Crystal, Space group, Functional, Remark, Result
InCdGeAsSeCl2, P-3m1, r2SCAN, -, unit cell volume 383.7 Å³; number of atoms in the cell 14
Bi2S5, C2, r²SCAN+rVV10, -, unit cell volume 349.6 Å³; number of atoms in the cell 14; volume per atom 24.97 Å³
TiW2HfSi4, Pm, PBEsol, -, unit cell volume 237.0 Å³; number of formula units Z 2
InNi2Ti, Fm-3m, MACE-MPA-0 (machine-learned potential), -, unit cell volume 230.1 Å³; number of atoms in the cell 16
CrTiC, P4/nmm, SCAN+rVV10, -, unit cell volume (Z = 2) 64.21 Å³; volume per atom 10.70 Å³
trigonal SbI3, -, OFR2, -, "unit cell volume (hexagonal axes, 24 atoms) 990.5 Å³"
Bi2Ba4Sb2O11, Pm, r2SCAN, -, unit cell volume 314.3 Å³; number of formula units Z 1
CoCl3, R-3, rev-vdW-DF2, -, unit cell volume (hexagonal axes) 473.8 Å³; number of atoms in the cell 24
Ga2Zr3Hf3O2, Cm, SevenNet-l3i5 (machine-learned potential), doubtful: it relaxed to a cell whose proportions differ from the given one's by over 8%, unit cell volume (20 atoms) 344.6 Å³
Hg2Cu3NaGe2S8, C2, r2SCAN, -, unit cell volume (32 atoms) 671.5 Å³; volume per atom 20.98 Å³
YNiAl2, P4/mmm, BEEF-vdW, -, unit cell volume 72.10 Å³; number of formula units Z 1
Al2GaN3, P3m1, rSCAN, -, unit cell volume 64.27 Å³; number of atoms in the cell 6
TaAu3S4, P-43m, r2SCAN, -, unit cell volume (8 atoms) 209.2 Å³; volume per atom 26.15 Å³
InAlGa2N2As2, Pm, vdW-DF3-opt2, -, unit cell volume (8 atoms) 139.3 Å³; volume per atom 17.42 Å³
tetragonal VLaO4, -, HSE06, -, unit cell volume (24 atoms) 363.1 Å³; volume per atom 15.13 Å³
Ti7C6, R-3, PBEsol, -, "unit cell volume (hexagonal axes, 39 atoms) 417.3 Å³; volume per atom 10.70 Å³"
scheelite-type ReNaO4, -, PBEsol, -, unit cell volume (24 atoms) 334.4 Å³
LaSc5Zn6, P4/mmm, r2SCAN, -, unit cell volume (12 atoms) 235.4 Å³
ScBiO3, Cc, PET-MAD-S 1.6 (machine-learned potential), -, unit cell volume (40 atoms) 549.4 Å³
V2KO4, Pmmn, r2SCAN, -, unit cell volume (28 atoms) 376.0 Å³
rock-salt AlP, -, LDA, -, unit cell volume 125.4 Å³; number of formula units Z 4
Ca2MgAl3, R-3m, PBEsol, -, "unit cell volume (hexagonal axes, 18 atoms) 401.0 Å³"
NiNa2Cl5, I4mm, HSE06, doubtful: it relaxed to a cell whose proportions differ from the given one's by over 8%, unit cell volume (16 atoms) 466.2 Å³; volume per atom 29.14 Å³
PNO, Cc, AM05, -, unit cell volume (12 atoms) 148.7 Å³; volume per atom 12.40 Å³